Simulation summary

## AsSc4Te3 in Cmmm, No. 65
DFT (r2SCAN) results
percent change of axes for 1 percent of volume (a): 0.31
percent change of axes for 1 percent of volume (b): 0.35
percent change of axes for 1 percent of volume (c): 0.34

## BaCd2Ge2 in I4/mmm, No. 139
DFT (r2SCAN) results
percent change of axes for 1 percent of volume (a): 0.32
percent change of axes for 1 percent of volume (c): 0.36